Calculated properties

| Crystal | Symmetry | System | Functional | Remark | Result |
|---|---|---|---|---|---|
| HfZrZnIn | P4mm | - | HSE03 | - | K_0 103 GPa |
| HfZrO4 | P-4m2 | - | r2SCAN | - | relative change in cell parameter a (%) for a relative volume change of 1% 0.24; Δc/c_0 in percent at a ΔV/V_0 of 1% 0.52 |
| LaBS3 | Pna21 | - | r2SCAN | - | hole eff. mass (c direction) 2.0 m0; hole effective mass along the b axis 5.0 m0; hole effective mass along the a axis 5.2 m0 |
| La2RhPt4Sn3 | P-4m2 | - | r2SCAN | - | maximum ρλ over the transport axes 42.4 ×10⁻¹⁶ Ω m² |
| Ca3Pt2Sb3 | Cmcm | - | r2SCAN | - | average imaginary part of the interband relative permittivity (800–2500 nm) 14 |
| Al₃As₂Sb | P3m1 | - | mTASK | - | CBM effective mass 0.32 m0 |
| RbLi6NpO6 | R-3m | - | r2SCAN+U | - | depth of the opposite-spin VBM below the overall VBM 1.31 eV; spin splitting between the conduction band edges 0.62 eV |
| Mg₃Mo₂O₈(OH)₂ | P2₁/c | - | r2SCAN | - | ΔH_f -2.32 eV/atom |
| ScPdCuSi2 | I-4m2 | - | r2SCAN | - | imaginary part of the interband dielectric function at 0.5 eV 26; imaginary part of the interband dielectric function at 0.75 eV 38; imaginary part of the interband dielectric function at 1 eV 26; imaginary part of the interband dielectric function at 1.25 eV 20; imaginary part of the interband dielectric function at 1.5 eV 14; imaginary part of the interband dielectric function at 2 eV 15 |
| MnScAlS₄ | Imma | - | r2SCAN shifted to the HSE06 gap | - | theoretical optical absorption onset relative to E_g 1.10 eV; absorption threshold for vertical transitions at α = 10 μm⁻¹ 3.15 eV; direct optical absorption coefficient α at λ = 589 nm 0.30 per μm; ideal solar cell efficiency for a 0.5 μm thick absorber with direct absorption only 10.2 % |
| FeF4 | Fdd2 | - | r2SCAN+U | - | theoretical energy band gap 1.86 eV |
| AuCuInGaTe4 | I-4 | - | LDA | - | volume per atom 28.8 Å³/atom |
| Th₅CdGe₄ | R3m | - | r2SCAN+rVV10 | the magnetic order is undecided | net magnetization 0.05 μB/atom |
| Cmc21 Ag2GeS3(010) on R-3m YOF(01-12), fit 2 | - | - | r2SCAN+rVV10 with HSE06 band edges | - | valence band step from the substrate to the film 2.56 eV; conduction band step from the substrate to the film -2.48 eV |
| VWCo6 | P-6m2 | - | r2SCAN | - | electric field gradient (EFG) V_zz at vanadium nuclei -0.98 ×10²¹ V/m²; EFG asymmetry (V) 0.00; size of the V NMR quadrupolar coupling C_Q 1.23 MHz; highest pure quadrupole resonance frequency of vanadium 0.263 MHz; electric field gradient (EFG) V_zz at tungsten nuclei -4.69 ×10²¹ V/m²; EFG asymmetry (W) 0.00 |
| InAu7Ge2 | I4/mmm | (100) surface, 4.3 Å film | PBEsol | doubtful: the cells may differ in a second way, such as a distortion that only some of them made, so their differences needn't come from the stated change | work function 4.55 eV |
| bilayer ZrNCl | - | - | r2SCAN+rVV10 | - | work of adhesion (W_ad) 0.242 J/m^2; shear stiffness 11.4 GPa/nm; vertical gap between the layers' outermost atomic centres 3.011 Å |
| Zn₂NI | Pnma | (001) slab, slab thickness = 11.8 Å | HISS | doubtful: it includes the strain energy of another functional's geometry | γ_surf 0.78 J/m^2 |
| Ba₂ZnP₂ | Cmc2₁ | - | r2SCAN+rVV10 shifted to the HSE06 gap | - | theoretical optical absorption onset relative to E_g 0.79 eV; absorption threshold for vertical transitions at α = 10 μm⁻¹ 1.85 eV; direct optical absorption coefficient α at λ = 589 nm 13 per μm; ideal solar cell efficiency for a 0.5 μm thick absorber with direct absorption only 11.4 % |
| padmaite (BiPdSe) | - | - | r2SCAN | - | ΔH_f -0.41 eV/atom |
| Ta₅Cr₄Rh | P4/mmm | - | r2SCAN | - | imaginary part of the interband dielectric function at 3 eV 23; imaginary part of the interband dielectric function at 5 eV 15 |
| TlPbScCl₆ | P3̄1c | - | HSE06 | - | theoretical minimum direct band gap 4.55 eV; theoretical fundamental gap including spin–orbit effects 4.13 eV; theoretical smallest same-k valence-to-conduction gap with SOC 4.18 eV |
| Rb3Ca2H4F3 | Immm | - | r2SCAN | - | E_above_hull 1 meV/atom; crystal binding energy relative to isolated atoms 3.34 eV/atom; density 2.81 g/cm^3 |
| VSn2S2Se4 | C2/m | - | rev-vdW-DF2 | - | ΔH_f -0.46 eV/atom |